Calculated properties

Q: What does DFT (r2SCAN) give for Li3SmSb2 (P-3m1)?
A: The highest mode slope is 10.9 cm-1/GPa, the highest mode Gruneisen parameter is 1.28, the least Gruneisen parameter of modes from 50 cm-1 is 1.0 and the bulk modulus is 45 GPa.

Task: estimate the DFT (r2SCAN) result for As₂CaCo₂ (I4/mmm, No. 139).
Answer: highest mode slope 4.0 cm-1/GPa, highest mode Gruneisen parameter 1.29, least Gruneisen parameter of modes from 50 cm-1 1.2 and bulk modulus 90 GPa

Task: estimate the DFT (r2SCAN) result for ordered Hf₀.₈₇₅Zr₀.₁₂₅O₂ (P1, No. 1).
Answer: highest mode slope 3.2 cm-1/GPa, highest mode Gruneisen parameter 0.95, least Gruneisen parameter of modes from 50 cm-1 0.79 and bulk modulus 219 GPa

Task: estimate the DFT (r2SCAN) result for Ge₅La (Immm, No. 71).
Answer: highest mode slope 3.2 cm-1/GPa, highest mode Gruneisen parameter 1.05, least Gruneisen parameter of modes from 50 cm-1 0.6 and bulk modulus 74 GPa

Q: What does DFT (r2SCAN) give for ordered NiGe₀.₅Si₀.₅ (Pmc2₁, No. 26)?
A: The highest mode slope is 3.5 cm-1/GPa, the highest mode Gruneisen parameter is 1.48, the least Gruneisen parameter of modes from 50 cm-1 is 0.96 and the bulk modulus is 163 GPa.

Task: estimate the DFT (r2SCAN) result for ferroelectric orthorhombic HfO₂.
Answer: highest mode slope 3.2 cm-1/GPa, highest mode Gruneisen parameter 0.96, least Gruneisen parameter of modes from 50 cm-1 0.81 and bulk modulus 222 GPa
As measured, HfO2 (PbCl2 type, Pnma) has a bulk modulus of 340 GPa.

Q: What does DFT (r2SCAN) give for Cu₂S₃Si (Cmc2₁, No. 36)?
A: The highest mode slope is 6.0 cm-1/GPa, the highest mode Gruneisen parameter is 0.96, the least Gruneisen parameter of modes from 50 cm-1 is -0.1 and the bulk modulus is 88 GPa.